r²SCAN gives Sc2Ir2Ga3Ge [Cm] (remark: metallic, and in good metals electrons carry most of the heat) a bulk over shear modulus of 2.74, a longitudinal sound speed of 4.62 km/s, a transverse sound speed of 2.29 km/s, a mean sound speed of 2.57 km/s, a Debye temperature of 299 K and a minimum lattice thermal conductivity of 0.78 W/(m K).
r²SCAN predicts that Ti2Rh [Cmcm] (remark: metallic, and in good metals electrons carry most of the heat) has a bulk over shear modulus of 2.53, a longitudinal sound speed of 5.97 km/s, a transverse sound speed of 3.04 km/s, a mean sound speed of 3.40 km/s, a Debye temperature of 409 K and a minimum lattice thermal conductivity of 1.1 W/(m K). Experimentally, Ti2Rh (phase not stated) has a Debye temperature of 478 K (calorimetric).
r²SCAN gives cubic Ba₂ScSbO₆ [Fm3̄m] a bulk over shear modulus of 1.53, a longitudinal sound speed of 6.70 km/s, a transverse sound speed of 3.96 km/s, a mean sound speed of 4.39 km/s, a Debye temperature of 543 K and a minimum lattice thermal conductivity of 1.4 W/(m K).
r2SCAN+rVV10 predicts that trigonal CuNb₂Se₄ [P3m1] (remark: metallic, and in good metals electrons carry most of the heat) has a bulk over shear modulus of 2.00, a longitudinal sound speed of 3.92 km/s, a transverse sound speed of 2.15 km/s, a mean sound speed of 2.39 km/s, a Debye temperature of 261 K and a minimum lattice thermal conductivity of 0.61 W/(m K).
r²SCAN predicts that tetragonal La₂CoNi₃Sb₄ [P4̄m2] (remark: metallic, and in good metals electrons carry most of the heat) has a bulk over shear modulus of 2.12, a longitudinal sound speed of 4.48 km/s, a transverse sound speed of 2.41 km/s, a mean sound speed of 2.69 km/s, a Debye temperature of 294 K and a minimum lattice thermal conductivity of 0.69 W/(m K).
r²SCAN predicts that hexagonal Y₃Ge₃Si₂ [P6̄2m] (remark: metallic, and in good metals electrons carry most of the heat) has a bulk over shear modulus of 1.60, a longitudinal sound speed of 5.22 km/s, a transverse sound speed of 3.05 km/s, a mean sound speed of 3.38 km/s, a Debye temperature of 366 K and a minimum lattice thermal conductivity of 0.83 W/(m K).
r²SCAN gives tetragonal Sr₂SeF₂ [I4/mmm] a bulk over shear modulus of 2.16, a longitudinal sound speed of 4.36 km/s, a transverse sound speed of 2.33 km/s, a mean sound speed of 2.60 km/s, a Debye temperature of 283 K and a minimum lattice thermal conductivity of 0.67 W/(m K).
r²SCAN gives BaCu2Zn2 [C2/c] (remark: metallic, and in good metals electrons carry most of the heat) a bulk over shear modulus of 4.11, a longitudinal sound speed of 3.23 km/s, a transverse sound speed of 1.38 km/s, a mean sound speed of 1.57 km/s, a Debye temperature of 168 K and a minimum lattice thermal conductivity of 0.44 W/(m K).
r²SCAN gives cubic MgAu₂In [Fm3̄m] (remark: metallic, and in good metals electrons carry most of the heat) a bulk over shear modulus of 5.56, a longitudinal sound speed of 3.21 km/s, a transverse sound speed of 1.22 km/s, a mean sound speed of 1.39 km/s, a Debye temperature of 155 K and a minimum lattice thermal conductivity of 0.45 W/(m K).
r²SCAN predicts that cubic Ba₂BiPtO₆ [Fm3̄m] (remark: metallic, and in good metals electrons carry most of the heat) has a bulk over shear modulus of 1.28, a longitudinal sound speed of 4.52 km/s, a transverse sound speed of 2.80 km/s, a mean sound speed of 3.09 km/s, a Debye temperature of 372 K and a minimum lattice thermal conductivity of 0.93 W/(m K).
r2SCAN+rVV10 predicts that monoclinic La₆C₂N [C2/m] (remark: metallic, and in good metals electrons carry most of the heat) has a bulk over shear modulus of 3.27, a longitudinal sound speed of 3.00 km/s, a transverse sound speed of 1.40 km/s, a mean sound speed of 1.57 km/s, a Debye temperature of 156 K and a minimum lattice thermal conductivity of 0.36 W/(m K).
r²SCAN predicts that tetragonal MnNi₅S [P4/mmm] (remark: metallic, and in good metals electrons carry most of the heat) has a bulk over shear modulus of 2.25, a longitudinal sound speed of 6.00 km/s, a transverse sound speed of 3.17 km/s, a mean sound speed of 3.54 km/s, a Debye temperature of 467 K and a minimum lattice thermal conductivity of 1.3 W/(m K).
r2SCAN+rVV10 predicts that tetragonal LaIn₂Sb [P4/mmm] (remark: metallic, and in good metals electrons carry most of the heat) has a bulk over shear modulus of 2.33, a longitudinal sound speed of 3.46 km/s, a transverse sound speed of 1.81 km/s, a mean sound speed of 2.03 km/s, a Debye temperature of 201 K and a minimum lattice thermal conductivity of 0.44 W/(m K).
r²SCAN gives trigonal K₂S₂O₆ [P321] a bulk over shear modulus of 1.52, a longitudinal sound speed of 3.54 km/s, a transverse sound speed of 2.09 km/s, a mean sound speed of 2.32 km/s, a Debye temperature of 267 K and a minimum lattice thermal conductivity of 0.64 W/(m K).
r²SCAN gives tetragonal VMn₅Ga₄ [P4/mmm] (remark: metallic, and in good metals electrons carry most of the heat) a bulk over shear modulus of 1.92, a longitudinal sound speed of 4.46 km/s, a transverse sound speed of 2.47 km/s, a mean sound speed of 2.76 km/s, a Debye temperature of 338 K and a minimum lattice thermal conductivity of 0.89 W/(m K).
r²SCAN gives orthorhombic NaBH₄ a bulk over shear modulus of 1.68, a longitudinal sound speed of 5.77 km/s, a transverse sound speed of 3.32 km/s, a mean sound speed of 3.69 km/s, a Debye temperature of 530 K and a minimum lattice thermal conductivity of 1.6 W/(m K).